First-principles data

At the r2SCAN+rVV10 level, K₂Cr₂USe₆ (space group C2/m) shows a net magnetic moment μ of 0.73 μB per atom.
At the r2SCAN level, Ag6Zn6In (space group Immm) shows a stiffness coefficient c11 of 149 GPa, a stiffness coefficient c12 of 70.0 GPa, a stiffness coefficient c13 of 65.8 GPa, a stiffness coefficient c22 of 154 GPa, a stiffness coefficient c23 of 65.0 GPa and a stiffness coefficient c33 of 134 GPa.
According to phonons at Γ and the response to a field (r2SCAN), ZnBiSb (space group P4₁2₁2) (temperature: 600, bands: hse06, carriers: electrons, doping: 19) has an εs (AMSET input) of 17.2 and an effective phonon energy for polar optical scattering of 14 meV.
At the HSE06 level, Sr₂CdBiSb (space group Cmc2₁) shows a calculated smallest valence-to-conduction band separation at the same k-point of 0.70 eV, a calculated band gap with SOC of 0.30 eV and a calculated Eg^dir (with SOC) of 0.30 eV.
At the r2SCAN level, a (111)-oriented surface of YBi₁₂O₂₀ (space group I23) (terminated by 3 O, with 3 Bi, 3 O and 3 O beneath and, on the other side, Bi₃O₇-terminated, with 3 O beneath) shows a mean surface energy γ of 0.45 J/m² and a mean direction-averaged surface stress (tensile positive) of 0.3 N/m.
At the RPA@r2SCAN level, beryllium telluride (BeTe) (space group F4̄3m) shows an energy relative to wurtzite of -4.03 meV/atom.
At the r2SCAN level, Sc₂Ni₃Cu (space group P6₃/mmc) shows an electric field gradient Vzz at Sc of 0.03 ×10²¹ V/m², an electric field gradient Vzz at Ni of -3.44 ×10²¹ V/m², a ηQ(Ni) of 0.11, a magnitude of CQ(Ni) of 13.5 MHz, a highest zero-field quadrupole resonance frequency of the Ni nuclei of 6.74 MHz and an electric field gradient Vzz at Cu of -3.62 ×10²¹ V/m².
According to r2SCAN+rVV10, MgZnSnSe₄ (space group I4̄) (at 600 K) has a frequency ω at which the normalized cumulative κL reaches 50% of 34 cm-1 and a frequency ω at which the normalized cumulative κL reaches 90% of 70 cm-1.